Crystal, Symmetry, System, Theory, Remark, Result
Sr3Ca2YAlSn5O18, P21, -, "r²SCAN with the gap of HSE06, with independent particles", -, highest principal long-wave refractive index 1.92; energy of the single oscillator that stands for its dispersion 10.1 eV
MnFe7, "Im-3m, cubic", -, r2SCAN, -, density 7.64 g/cm³
MgZn2Ga, "Cmcm, orthorhombic", -, r2SCAN, -, volume 17 Å³ per atom
CuAu-ordered copper aluminium disulphide, -, -, r2SCAN, -, mean Bader charge (Cu) 0.52 e; mean Bader charge (Al) 2.33 e; mean Bader charge (S) -1.43 e
C8H11FN6O7, "Cc, monoclinic", -, r²SCAN+rVV10, -, mean Bader charge (C) 1.09 e; mean Bader charge (H) 0.51 e; mean Bader charge (O) -1.03 e; mean Bader charge (N) -1.06 e; mean Bader charge (F) -0.68 e
C4H6N6O5, "P2_1, monoclinic", -, r²SCAN+rVV10, -, nearest neighbours (H–N) 1.03 Å; nearest neighbours (C–H) 1.08 Å; nearest neighbours (C–O) 1.22 Å; nearest neighbours (O–N) 1.22 Å; nearest neighbours (C–N) 1.30 Å; nearest neighbours (N–N) 1.34 Å
Ag2NiO2, C2/m, -, r2SCAN, -, mean Bader charge (Ag) 0.31 e; mean Bader charge (Ni) 1.42 e; mean Bader charge (O) -1.02 e
KSnFI2, P21/m, +3% biaxial strain in the (001) plane, SevenNet-l3i5+D3(BJ) (machine-learned potential), doubtful: it relaxed to a cell whose proportions differ from the given one's by over 8%, lowest optical phonon at the zone centre (negative if imaginary) 33.31 cm⁻¹
RhNiAl2, "Cmmm, orthorhombic", -, PBEsol, -, lowest optical phonon at the zone centre (negative if imaginary) 123.4 cm⁻¹
K4OIBr, "I4mm, tetragonal", -, r²SCAN with spin–orbit coupling, -, valence spin splitting 0.00 meV; conduction spin splitting 0.00 meV
LaPd3In2, "Pnma, orthorhombic", -, r2SCAN, -, mean Bader basin volume (La) 21.1 Å³; mean Bader basin volume (Pd) 20.6 Å³; mean Bader basin volume (In) 19.1 Å³
LaNiSn2, "Cmcm, orthorhombic", -, r2SCAN, -, elastic constant (C44) 48.0 GPa; elastic constant (C55) 44.7 GPa; elastic constant (C66) 34.6 GPa
CaPd3Ge2, "P6/mmm, hexagonal", -, r2SCAN, -, nearest neighbours (Pd–Ge) 2.54 Å; nearest neighbours (Ca–Ge) 3.29 Å
Sc2AgGa3, Fmmm, -, r2SCAN, -, nearest neighbours (Ga–Ga) 2.50 Å; nearest neighbours (Ag–Ga) 2.55 Å; nearest neighbours (Sc–Ga) 2.99 Å; nearest neighbours (Sc–Ag) 3.00 Å
Sr5As3, "P6_3/mcm, hexagonal", "barium at the strontium position (BaSr) (3-fold site), substituted fraction x = 1/20", r2SCAN, -, lattice constant a 9.039 Å; lattice constant c 7.307 Å; mean distance from the doped site to its 3 nearest neighbours 3.206 Å; change in volume per atom 0.879 %
CuAlSeS, I212121, -, B3LYP, -, calculated band gap 2.9 eV